Simulation summary

| Compound | Space group | Functional | Result |
|---|---|---|---|
| PtAg5 | P2/m | HSE06 hybrid DFT | cell volume V 102.7 Å³; number of formula units Z 1 |
| Ti2Nb4NiRu5 | I4/mmm | PET-OMat-S (machine-learned potential) | conventional cell volume (Z = 2) 369.0 Å³; volume per atom 15.38 Å³ |
| monoclinic CsLiMgH4 | #4 | r2SCAN meta-GGA | unit cell volume 437.6 Å³; number of atoms in the cell 28; volume per atom 15.63 Å³ |
| LaYAuPd | F-43m | rVV10 | unit cell volume (16 atoms) 399.0 Å³ |
| powellite (CaMoO4) | - | DFT-LDA | unit cell volume (24 atoms) 292.0 Å³ |
| rhombohedral Pd3Se2 | #155 | r2SCAN meta-GGA | unit cell volume (hexagonal axes, Z = 3) 283.6 Å³; volume per atom 18.91 Å³ |
| orthorhombic Pd4GeAs | #62 | r2SCAN meta-GGA | unit cell volume (Z = 4) 368.4 Å³ |
| monoclinic MoO3 | #9 | r2SCAN meta-GGA | volume of the conventional unit cell (16 atoms) 218.9 Å³; volume per atom 13.68 Å³ |
| orthorhombic KW2O2Br6 | #71 | r2SCAN+U+rVV10 | unit-cell volume 554.0 Å³; number of formula units Z 2; volume per atom 25.18 Å³ |
| orthorhombic H2MnOCl2 | #62 | r2SCAN meta-GGA | conventional cell volume 381.7 Å³; number of atoms in the cell 24 |
| orthorhombic TaZn2 | #65 | MACE-MPA-0 (machine-learned potential) | cell volume (12 atoms) 186.3 Å³ |
| monoclinic SrZn2Sn2 | #11 | DFT-LDA | unit cell volume (Z = 2) 225.8 Å³; volume per atom 22.58 Å³ |
| rhombohedral Ba4Ru3O12 | #166 | r2SCAN meta-GGA | volume of the unit cell (hexagonal axes) 778.6 Å³; number of formula units Z 3 |
| trigonal Hf4Si2CO | #164 | r2SCAN meta-GGA | volume of the conventional unit cell (Z = 1) 120.1 Å³ |
| Pd4HgZn2Sn | P4/mmm | r2SCAN meta-GGA | unit cell volume (Z = 1) 127.0 Å³; volume per atom 15.88 Å³ |
| cubic TiRuRhAl | #216 | DFT (PBEsol) | cell volume (Z = 4) 218.4 Å³ |
| tetragonal MgPd2Cd | #123 | r2SCAN meta-GGA | unit cell volume 65.12 Å³; number of formula units Z 1; volume per atom 16.28 Å³ |
| orthorhombic Sc3AsS2 | #71 | r2SCAN+rVV10 | volume of the conventional unit cell 221.6 Å³; number of formula units Z 2 |
| Ce3InN | Pm-3m | DFT (PBE) | unit-cell volume 120.2 Å³; number of formula units Z 1 |
| Hg4BeSeTe4 | R3m | r2SCAN+D3(BJ) | unit cell volume (hexagonal axes, Z = 3) 932.9 Å³ |
| Cs2NiF6 | Fm-3m | MACE-MPA-0 (machine-learned potential) | unit cell volume (Z = 4) 799.8 Å³ |
| tetragonal Ti5InSb2 | #140 | r2SCAN meta-GGA | cell volume V 596.8 Å³; number of atoms in the cell 32 |
| rhombohedral Pb2Sn2MgTe5 | #160 | r2SCAN meta-GGA | unit-cell volume (hexagonal axes, 30 atoms) 966.3 Å³ |
| trigonal Pb3Mn5V2O16 | #164 | r2SCAN+U | volume of the conventional unit cell 324.0 Å³; number of atoms in the cell 26; volume per atom 12.46 Å³ |
| Cu4In3AuSn4 | I-42m | r2SCAN meta-GGA | cell volume V 498.2 Å³; number of atoms in the cell 24 |
| rhombohedral ordered ZnS0.5Se0.5 | #160 | PET-MAD-S 1.6 (machine-learned potential) | unit cell volume (hexagonal axes, 12 atoms) 253.6 Å³ |
| rhombohedral Ge6SnSSe6 | #160 | SevenNet-0 (machine-learned potential) | volume of the conventional unit cell (hexagonal axes) 1061 Å³; number of formula units Z 3; volume per atom 25.25 Å³ |
| TiSiO4 | P-421m | HSE06 hybrid DFT | unit cell volume 107.8 Å³; number of atoms in the cell 12 |
| BaPrTcN4 | P21/m | r2SCAN meta-GGA | conventional cell volume (Z = 2) 255.5 Å³ |
| tetragonal NbAs | #109 | rev-vdW-DF2 | cell volume (8 atoms) 140.4 Å³ |
| orthorhombic MgHg2ZnTe4 | #25 | optB88-vdW | unit cell volume 274.9 Å³; number of atoms in the cell 8; volume per atom 34.36 Å³ |
| epsilon-TiO | - | r2SCAN+U | volume of the conventional unit cell (Z = 3) 62.88 Å³ |